DFT results

## Ca2V3O8 (C2/m)
harmonic phonons (r2SCAN, with PBEsol+U's Born charges) results
ratio of the lowest phonon gap's upper edge to its lower (1 if there is no gap) by r2SCAN: 1
zero-point energy by r2SCAN: 68.7 meV per atom
vibrational entropy at 298 K by r2SCAN: 230 J/(mol K)
harmonic heat capacity at 298 K by r2SCAN: 246 J/(mol K)

## Y4SiAsSe2 (P2/m, monoclinic)
DFT (r2SCAN) results
energy above hull: 2 meV/atom
cohesive energy: 5.41 eV/atom
states at Fermi level: 0.22 per eV per atom
unenhanced Sommerfeld coefficient: 4.16 mJ/(mol K²)
density: 5.19 g/cm³

## SrNi6Si4 (P-6m2, hexagonal)
DFT (r2SCAN) results
energy above hull: 61 meV/atom
cohesive energy: 4.90 eV/atom
states at Fermi level: 0.45 per eV per atom
unenhanced Sommerfeld coefficient: 11.7 mJ/(mol K²)
density: 6.46 g/cm³

## Mg2VN3 (Cmc21, orthorhombic)
DFT (r2SCAN) results
vibrational entropy (50 K): 3.0 J/(mol K)
vibrational entropy (100 K): 15.0 J/(mol K)
vibrational entropy (200 K): 51.0 J/(mol K)
vibrational entropy (298 K): 87.0 J/(mol K)
vibrational entropy (600 K): 172.2 J/(mol K)
vibrational entropy (1000 K): 243.6 J/(mol K)

## Au2TiSn (P4/mmm, tetragonal)
DFT (r2SCAN) results
energy above hull: 118 meV/atom
cohesive energy: 3.95 eV/atom
states at Fermi level: 0.46 per eV per atom
unenhanced Sommerfeld coefficient: 4.32 mJ/(mol K²)
density: 12.66 g/cm³

## CuGa2S4 (P-42m)
DFT (r2SCAN) results
energy above hull: 65 meV/atom
cohesive energy: 3.69 eV/atom
states at Fermi level: 0.47 per eV per atom
unenhanced Sommerfeld coefficient: 7.70 mJ/(mol K²)
density: 3.88 g/cm³

## FeSi2 (P4/mmm), +1% uniaxial strain along [001]
PBEsol+DMFT results
electronic heat capacity coefficient γ: 2.595 mJ/(mol K²)

## Mo (Im-3m, cubic)
DFT (r2SCAN) results
energy above hull: 0.0 meV/atom
cohesive energy: 5.63 eV/atom
states at Fermi level: 0.55 per eV per atom
unenhanced Sommerfeld coefficient: 1.30 mJ/(mol K²)
density: 10.19 g/cm³
experimental value: cohesive energy = 6.82 eV per atom (0 K), Sommerfeld coefficient = 1.83 mJ/(mol K²), density = 10.2 g/cm³ (bc cubic, 293 K)

## Y4CoCuS2 (Amm2, orthorhombic), under biaxial strain of +1.5% in the (001) plane
PBEsol+DMFT results
electronic heat capacity coefficient γ: 13.888 mJ/(mol K²)

## La2AgS4 (P21/c, monoclinic)
DFT (r2SCAN) results
vibrational entropy (50 K): 37.1 J/(mol K)
vibrational entropy (100 K): 95.2 J/(mol K)
vibrational entropy (200 K): 187.6 J/(mol K)
vibrational entropy (298 K): 250.6 J/(mol K)
vibrational entropy (600 K): 368.2 J/(mol K)
vibrational entropy (1000 K): 456.4 J/(mol K)

## Sc3Se (Pnma)
DFT (r2SCAN) results
energy above hull: 24 meV/atom
cohesive energy: 4.55 eV/atom
states at Fermi level: 0.27 per eV per atom
unenhanced Sommerfeld coefficient: 2.56 mJ/(mol K²)
density: 4.06 g/cm³

## RuPdP (F-43m, cubic)
PBEsol+DMFT results
electronic heat capacity coefficient γ: 3.240 mJ/(mol K²)

## VRhSb (F-43m)
PBEsol+DMFT results
electronic heat capacity coefficient γ: 27.168 mJ/(mol K²)

## LaYCuGa (F-43m, cubic)
DFT (r2SCAN) results
energy above hull: 86 meV/atom
cohesive energy: 4.09 eV/atom
states at Fermi level: 0.68 per eV per atom
unenhanced Sommerfeld coefficient: 6.36 mJ/(mol K²)
density: 6.23 g/cm³

## Y3Cu3Al8 (Immm, orthorhombic)
DFT (r2SCAN) results
energy above hull: 62 meV/atom
cohesive energy: 4.21 eV/atom
states at Fermi level: 0.38 per eV per atom
unenhanced Sommerfeld coefficient: 12.5 mJ/(mol K²)
density: 4.42 g/cm³

## Fe4Rh3Pt (Pmma, orthorhombic)
DFT (r2SCAN) results
energy above hull: 45 meV/atom
cohesive energy: 5.30 eV/atom
states at Fermi level: 0.77 per eV per atom
unenhanced Sommerfeld coefficient: 14.56 mJ/(mol K²)
density: 11.11 g/cm³
formation energy with spin-orbit coupling: -0.212 eV/atom

## non-crystalline ZrTaLaOx (Zr:Ta:La = 63:20:17)
r2SCAN+rVV10 results
remark: a learned potential made the glass
vibrational entropy at 300 K: 2.41 k_B per atom
zero-point energy: 66.7 meV/atom

## Y4NSe2S (P2/m)
DFT (r2SCAN) results
energy above hull: 46 meV/atom
cohesive energy: 5.68 eV/atom
states at Fermi level: 0.35 per eV per atom
unenhanced Sommerfeld coefficient: 6.56 mJ/(mol K²)
density: 5.57 g/cm³

## BaSrCu3O5 (Amm2, orthorhombic)
PBEsol+DMFT results
electronic heat capacity coefficient γ: 11.08 mJ/(mol K²)

## Ti2Rh2Zn3 (C2/m)
DFT (r2SCAN) results
energy above hull: 70 meV/atom
cohesive energy: 4.07 eV/atom
states at Fermi level: 0.41 per eV per atom
unenhanced Sommerfeld coefficient: 6.72 mJ/(mol K²)
density: 8.01 g/cm³

## TaMn2Pt8 (C2/m, monoclinic)
DFT (r2SCAN) results
energy above hull: 90 meV/atom
cohesive energy: 6.02 eV/atom
states at Fermi level: 0.71 per eV per atom
unenhanced Sommerfeld coefficient: 18.5 mJ/(mol K²)
density: 18.32 g/cm³
formation energy with spin-orbit coupling: -0.560 eV/atom

## Ni5SiSb (P4/mmm, tetragonal)
DFT (r2SCAN) results
energy above hull: 60 meV/atom
cohesive energy: 4.62 eV/atom
states at Fermi level: 0.45 per eV per atom
unenhanced Sommerfeld coefficient: 7.49 mJ/(mol K²)
density: 8.52 g/cm³
formation energy with spin-orbit coupling: -0.260 eV/atom

## Y3IrAl3Ge2 (P-62m, hexagonal)
DFT (r2SCAN) results
energy above hull: 0.0 meV/atom
cohesive energy: 5.21 eV/atom
states at Fermi level: 0.24 per eV per atom
unenhanced Sommerfeld coefficient: 5.04 mJ/(mol K²)
density: 6.42 g/cm³
formation energy with spin-orbit coupling: -0.982 eV/atom

## RuPt (P4/mmm), +3.6% shear strain between [100] and [001]
PBEsol+DMFT results
electronic heat capacity coefficient γ: 7.688 mJ/(mol K²)